Simulation summary

Compound & Symmetry & Theory & Result \\
\hline
AgHf$_{8}$Zn$_{3}$ & P4/mmm, tetragonal & DFT (r2SCAN) & nearest-neighbour bond length d(Hf–Zn) 2.89 Å; nearest-neighbour bond length d(Hf–Ag) 3.00 Å \\
RuSbAs & P21/c & DFT (r2SCAN) & nearest-neighbour bond length d(Ru–As) 2.49 Å; nearest-neighbour bond length d(Ru–Sb) 2.61 Å \\
FePt$_{2}$Rh & P4/mmm, tetragonal & DFT (r2SCAN) & nearest-neighbour bond length d(Fe–Rh) 2.71 Å; Pt–Pt nearest-neighbor distance 2.71 Å \\
K2LiInP2 & Cmce & DFT (r2SCAN) & nearest-neighbour bond length d(In–P) 2.62 Å; nearest-neighbour bond length d(Li–P) 2.69 Å; nearest-neighbour bond length d(K–P) 3.32 Å \\
Cu$_{2}$In$_{3}$Sr$_{3}$ & C2/m, monoclinic & DFT (r2SCAN) & Cu–Cu nearest-neighbor distance 2.61 Å; nearest-neighbour bond length d(Cu–In) 2.64 Å; nearest-neighbour bond length d(Sr–Cu) 2.98 Å; nearest-neighbour bond length d(Sr–In) 3.44 Å \\
Ag$_{3}$KS$_{4}$Ti & P-43m, cubic & r²SCAN+rVV10 & nearest-neighbour bond length d(Ti–S) 2.29 Å; nearest-neighbour bond length d(Ag–S) 2.55 Å; nearest-neighbour bond length d(K–S) 3.01 Å \\
BiCuPd$_{2}$ & P4/mmm, tetragonal & DFT (r2SCAN) & nearest-neighbour bond length d(Pd–Cu) 2.67 Å; nearest-neighbour bond length d(Pd–Bi) 2.95 Å \\
F$_{4}$Mn$_{3}$O$_{2}$ & Pmn2$_{1}$, orthorhombic & r²SCAN+U & nearest-neighbour bond length d(Mn–O) 1.88 Å; nearest-neighbour bond length d(Mn–F) 1.97 Å \\
Cu$_{3}$Ir$_{2}$La$_{3}$ & Cmcm, orthorhombic & DFT (r2SCAN) & Cu–Cu nearest-neighbor distance 2.40 Å; nearest-neighbour bond length d(Ir–Cu) 2.52 Å; nearest-neighbour bond length d(La–Ir) 3.02 Å \\
Ba$_{2}$PaS$_{2}$Se$_{2}$ & I4/mmm, tetragonal & r²SCAN+rVV10 & nearest-neighbour bond length d(Pa–S) 2.61 Å; nearest-neighbour bond length d(Pa–Se) 2.79 Å; nearest-neighbour bond length d(Ba–Se) 3.19 Å \\
RbCoVCl6 & C2 & r²SCAN+U+rVV10 & nearest-neighbour bond length d(V–Cl) 2.37 Å; nearest-neighbour bond length d(Co–Cl) 2.43 Å; nearest-neighbour bond length d(Rb–Cl) 3.22 Å \\
AcCs$_{3}$Pu$_{2}$S$_{6}$ & C2/m, monoclinic & r²SCAN+rVV10 & nearest-neighbour bond length d(Pu–S) 2.84 Å; nearest-neighbour bond length d(Ac–S) 2.98 Å; nearest-neighbour bond length d(Cs–S) 3.44 Å \\
AgMgZn & Imma, orthorhombic & DFT (r2SCAN) & Zn–Zn nearest-neighbor distance 2.57 Å; nearest-neighbour bond length d(Ag–Zn) 2.64 Å; nearest-neighbour bond length d(Mg–Ag) 3.05 Å \\
LiSrPO4 & P61 & DFT (r2SCAN) & nearest-neighbour bond length d(P–O) 1.54 Å; nearest-neighbour bond length d(Li–O) 1.87 Å; nearest-neighbour bond length d(Sr–O) 2.54 Å \\
Co$_{7}$W & Fm-3m, cubic & DFT (r2SCAN) & Co–Co nearest-neighbor distance 2.51 Å; nearest-neighbour bond length d(W–Co) 2.51 Å \\
Al$_{5}$CuTi$_{6}$ & Cmmm, orthorhombic & DFT (r2SCAN) & nearest-neighbour bond length d(Cu–Al) 2.71 Å; Al–Al nearest-neighbor distance 2.76 Å; Ti–Ti nearest-neighbor distance 2.77 Å \\
CoNiV$_{2}$ & P4/mmm, tetragonal & DFT (r2SCAN) & nearest-neighbour bond length d(V–Co) 2.54 Å; nearest-neighbour bond length d(V–Ni) 2.54 Å \\
Ca$_{3}$O$_{6}$Ru & R-3, rhombohedral & DFT (r2SCAN) & nearest-neighbour bond length d(Ru–O) 1.92 Å; nearest-neighbour bond length d(Ca–O) 2.30 Å \\
AuIr$_{3}$La$_{2}$Si$_{4}$ & P-4m2, tetragonal & DFT (r2SCAN) & nearest-neighbour bond length d(Ir–Si) 2.40 Å; nearest-neighbour bond length d(Au–Si) 2.53 Å; nearest-neighbour bond length d(La–Si) 3.21 Å \\
CaF$_{11}$Zr$_{2}$ & Ibam, orthorhombic & DFT (r2SCAN) & nearest-neighbour bond length d(Zr–F) 2.01 Å; nearest-neighbour bond length d(Ca–F) 2.35 Å \\
C$_{4}$H$_{4}$MnN$_{8}$O$_{2}$ & P2$_{1}$/c, monoclinic & r²SCAN+rVV10 & nearest-neighbour bond length d(C–H) 1.08 Å; N–N nearest-neighbor distance 1.17 Å; nearest-neighbour bond length d(O–N) 1.30 Å; nearest-neighbour bond length d(Mn–O) 2.12 Å \\
AgBr$_{4}$Cu & C2/c, monoclinic & r²SCAN+rVV10 & nearest-neighbour bond length d(Cu–Br) 2.40 Å; nearest-neighbour bond length d(Ag–Br) 2.57 Å \\
CuHfIrPt & Pmmm, orthorhombic & DFT (r2SCAN) & nearest-neighbour bond length d(Hf–Ir) 2.72 Å; nearest-neighbour bond length d(Pt–Cu) 2.72 Å \\
nickel monoboride & I4$_{1}$/amd, tetragonal & DFT (r2SCAN) & B–B nearest-neighbor distance 1.78 Å; nearest-neighbour bond length d(Ni–B) 2.08 Å \\
MnPRu & P-62m, hexagonal & DFT (r2SCAN) & nearest-neighbour bond length d(Ru–P) 2.37 Å; nearest-neighbour bond length d(Mn–P) 2.54 Å \\
FeCm$_{3}$O$_{6}$ & Cmc2$_{1}$, orthorhombic & r²SCAN+U & nearest-neighbour bond length d(Fe–O) 1.88 Å; Cm–O nearest-neighbor distance 2.29 Å \\
Co$_{2}$FeZr$_{2}$ & Immm, orthorhombic & DFT (r2SCAN) & nearest-neighbour bond length d(Fe–Co) 2.36 Å; nearest-neighbour bond length d(Zr–Co) 2.68 Å \\
Ge$_{2}$ReSc & Pbam, orthorhombic & DFT (r2SCAN) & nearest-neighbour bond length d(Re–Ge) 2.49 Å; Ge–Ge nearest-neighbor distance 2.52 Å; nearest-neighbour bond length d(Sc–Ge) 2.74 Å \\
Br$_{2}$CY$_{2}$ & P-3m1, trigonal & r²SCAN+rVV10 & nearest-neighbour bond length d(Y–C) 2.54 Å; nearest-neighbour bond length d(Y–Br) 2.89 Å \\
CaK$_{4}$O$_{8}$Pu$_{3}$ & R-3m, rhombohedral & r²SCAN+U & nearest-neighbour bond length d(Pu–O) 2.33 Å; nearest-neighbour bond length d(Ca–O) 2.43 Å; nearest-neighbour bond length d(K–O) 2.76 Å \\
Cs2KPaS4 & P2/m & r²SCAN+rVV10 & nearest-neighbour bond length d(Pa–S) 2.55 Å; nearest-neighbour bond length d(K–S) 3.11 Å; nearest-neighbour bond length d(Cs–S) 3.37 Å \\
Pd4Au3Sn2 & C2/m & DFT (r2SCAN) & Au–Au nearest-neighbor distance 2.74 Å; nearest-neighbour bond length d(Pd–Sn) 2.77 Å; nearest-neighbour bond length d(Pd–Au) 2.79 Å \\